| compound | system | functional | ΔH_sol(Y) [eV] | E_sol(Y) at the solubility limit [eV] | volume change per Y solute atom [Å^3] |
|---|---|---|---|---|---|
| AlTa4C3 MAX phase | Y in dilute solid solution | r2SCAN | -0.82 | 0.61 | 6.5 |